* Ba3Al2Sn2 (Immm): the RPA on formation and cohesion (on PBEsol's orbitals) atomisation energy per atom within the random phase approximation (RPA) 3.18 eV/atom